{"compound": "In4N2PAs", "space_group": "P1, no. 1", "method": "r2SCAN", "unit-cell volume (8 atoms) [Å³]": 167.7, "volume per atom [Å³]": 20.96}
{"compound": "SnPbCd2SeTe3", "space_group": "Pm, no. 6", "method": "r2SCAN+rVV10", "unit-cell volume (Z = 1) [Å³]": 268.8, "volume per atom [Å³]": 33.60}
{"compound": "TiV5W3Ag", "space_group": "P4/nmm, no. 129", "method": "r2SCAN", "unit-cell volume [Å³]": 294.2, "number of atoms in the cell": 20}
{"compound": "AgAu2In3", "space_group": "P3m1, no. 156", "method": "PBEsol", "unit-cell volume [Å³]": 124.2, "number of formula units Z": 1}